Simulation summary

orthorhombic titanium diphosphide in Pnma by DFT (r2SCAN) → states at the Fermi level 0.20 per eV per atom
monoclinic ZrFe2Pd8 in C2/m by DFT (r2SCAN) → states at the Fermi level 0.55 per eV per atom